Calculated properties

r²SCAN+U predicts that CoLaMnO7Sr2 (Cm, no. 8) has a hull distance of 31 meV per atom, a Fermi-level density of states of 0.11 per eV per atom, a bare linear specific-heat coefficient γ_b of 3.1 mJ/(mol K²) and a density of 6.06 g cm⁻³.

r2SCAN gives CoSn2 a volume change on formation from the elements of -17.8 %, a Δ_fH of 7.44 kJ/mol and an energy with respect to the most stable combination of other phases of 9.9 kJ/mol.

r2SCAN predicts that WCuAl2 (Cmmm) has a hull distance of 111 meV per atom, an E_coh of 4.84 eV per atom, a Fermi-level density of states of 0.36 per eV per atom, a bare linear specific-heat coefficient γ_b of 3.40 mJ/(mol K²), a density of 8.71 g cm⁻³ and a SOC-corrected formation energy of -0.073 eV per atom.

r2SCAN predicts that Tl3Mn2CrS6 (C2/m) has a hull distance of 22 meV per atom, an E_coh of 3.59 eV per atom, a Fermi-level density of states of 0.34 per eV per atom, a bare linear specific-heat coefficient γ_b of 9.7 mJ/(mol K²), a density of 6.39 g cm⁻³ and a SOC-corrected formation energy of -0.727 eV per atom.

r2SCAN predicts that Y2Ni2Sn (Cmmm) has a hull distance of 14 meV per atom, an E_coh of 4.75 eV per atom, a Fermi-level density of states of 0.61 per eV per atom, a bare linear specific-heat coefficient γ_b of 7.20 mJ/(mol K²), a density of 6.80 g cm⁻³ and a SOC-corrected formation energy of -0.592 eV per atom.

r²SCAN+U+rVV10 predicts that Cs2NiO2 (I4/mmm, no. 139) has a vibrational entropy at 50 K of 39.5 J/(mol K), a vibrational entropy at 100 K of 89.5 J/(mol K), a vibrational entropy at 200 K of 156.0 J/(mol K), a vibrational entropy at 298 K of 198.5 J/(mol K), a vibrational entropy at 600 K of 279.5 J/(mol K) and a vibrational entropy at 1000 K of 341.5 J/(mol K).

r2SCAN predicts that CoFeS4 (P21/c, no. 14) has a hull distance of 20 meV per atom, an E_coh of 4.00 eV per atom, a Fermi-level density of states of 0.25 per eV per atom, a bare linear specific-heat coefficient γ_b of 3.60 mJ/(mol K²) and a density of 4.94 g cm⁻³.

r2SCAN gives Bi2O6S (C2/c, no. 15) a vibrational entropy at 50 K of 26.1 J/(mol K), a vibrational entropy at 100 K of 72.9 J/(mol K), a vibrational entropy at 200 K of 151.2 J/(mol K), a vibrational entropy at 298 K of 211.5 J/(mol K), a vibrational entropy at 600 K of 341.1 J/(mol K) and a vibrational entropy at 1000 K of 448.2 J/(mol K).

r2SCAN predicts that V3N2 (R-3c) has a vibrational entropy at 50 K of 1.5 J/(mol K), a vibrational entropy at 100 K of 12.5 J/(mol K), a vibrational entropy at 200 K of 46.5 J/(mol K), a vibrational entropy at 298 K of 79.0 J/(mol K), a vibrational entropy at 600 K of 152.5 J/(mol K) and a vibrational entropy at 1000 K of 212.5 J/(mol K).

r2SCAN gives Eu3O14Sb3Sc2 (Cm, no. 8) a hull distance of 0.0 meV per atom, an E_coh of 5.55 eV per atom, a Fermi-level density of states of 0.70 per eV per atom, a bare linear specific-heat coefficient γ_b of 36.3 mJ/(mol K²), a density of 6.57 g cm⁻³ and a SOC-corrected formation energy of -2.727 eV per atom.

r2SCAN predicts that Au2InMg (P2/m, no. 10) has a hull distance of 51 meV per atom, an E_coh of 3.14 eV per atom, a Fermi-level density of states of 0.30 per eV per atom, a bare linear specific-heat coefficient γ_b of 2.84 mJ/(mol K²), a density of 11.75 g cm⁻³ and a SOC-corrected formation energy of -0.398 eV per atom.

r2SCAN predicts that Au3Ga8Mg3 (Immm, no. 71) has a hull distance of 99 meV per atom, an E_coh of 2.91 eV per atom, a Fermi-level density of states of 0.19 per eV per atom, a bare linear specific-heat coefficient γ_b of 6.3 mJ/(mol K²), a density of 8.04 g cm⁻³ and a SOC-corrected formation energy of -0.197 eV per atom.

PBEsol+DMFT gives a D022 Pd3V(100) slab (t_film = 3.8 Å) (remark: not the ground state) an electronic specific-heat coefficient γ of 39.364 mJ/(mol K²).

r2SCAN gives chalcopyrite As2BeSn a constant-volume heat capacity at 50 K of 24.0 J/(mol K), a constant-volume heat capacity at 100 K of 50.8 J/(mol K), a constant-volume heat capacity at 200 K of 76.4 J/(mol K), a constant-volume heat capacity at 298 K of 87.2 J/(mol K), a constant-volume heat capacity at 600 K of 96.0 J/(mol K) and a constant-volume heat capacity at 1000 K of 98.4 J/(mol K).

r2SCAN gives Ag5Mg6 (Immm, no. 71) a hull distance of 40 meV per atom, an E_coh of 2.40 eV per atom, a Fermi-level density of states of 0.31 per eV per atom, a bare linear specific-heat coefficient γ_b of 8.1 mJ/(mol K²) and a density of 5.38 g cm⁻³.

r2SCAN predicts that ScMnCoSi2 (I-4m2) has a hull distance of 26 meV per atom, an E_coh of 4.89 eV per atom, a Fermi-level density of states of 0.40 per eV per atom, a bare linear specific-heat coefficient γ_b of 4.70 mJ/(mol K²) and a density of 5.01 g cm⁻³.

r²SCAN, harmonic, at constant volume gives Li2AcPd3 (P6/mmm) a r2SCAN harmonic phonon heat capacity at 298 K of 135.0 J/(mol K).

PBEsol+DMFT predicts that chromium titanium aluminum carbide (TiCr2AlC2) (P63/mmc, no. 194) (sheared by +2.25% between the [11-20] and [0001] axes) has an electronic specific-heat coefficient γ of 17.988 mJ/(mol K²).

PET-OMat, harmonic, at constant volume, on a structure that the potential relaxed and DFT didn't predicts that InMnO5Y (Pbam, no. 55) has a harmonic phonon heat capacity at 298 K calculated with a machine-learned potential of 155.2 J/(mol K).

PBEsol+DMFT at 600 K with a fixed double counting predicts that Al2NTi6 (I4/mmm, no. 139) has a magnetic-ion PDOS normalized to the total DOS at the poorer DMFT gap edge (0 when the gap is absent or determined by a wide band) of 0.00 % and an electronic heat capacity coefficient by DMFT of 33.3 mJ/(mol K²).

r²SCAN+rVV10 predicts that Cl15RuZr6 (Im-3m, no. 229) has a hull distance of 0.0 meV per atom, an E_coh of 4.83 eV per atom, a Fermi-level density of states of 0.41 per eV per atom, a bare linear specific-heat coefficient γ_b of 21.1 mJ/(mol K²) and a density of 3.61 g cm⁻³.

r2SCAN gives As2CuSc (P4/nmm, no. 129) a hull distance of 14 meV per atom, an E_coh of 4.20 eV per atom, a Fermi-level density of states of 0.20 per eV per atom, a bare linear specific-heat coefficient γ_b of 1.92 mJ/(mol K²) and a density of 6.35 g cm⁻³.

r²SCAN+rVV10 gives cesium europium bromide (CsEuBr3) (Pnma, no. 62) a constant-volume heat capacity at 50 K of 85.0 J/(mol K), a constant-volume heat capacity at 100 K of 110.5 J/(mol K), a constant-volume heat capacity at 200 K of 121.0 J/(mol K), a constant-volume heat capacity at 298 K of 123.0 J/(mol K), a constant-volume heat capacity at 600 K of 124.5 J/(mol K) and a constant-volume heat capacity at 1000 K of 124.5 J/(mol K).

PBEsol+DMFT gives MnRu3W2 (P4/mmm, no. 123) (remark: not the ground state) an electronic specific-heat coefficient γ of 23.388 mJ/(mol K²).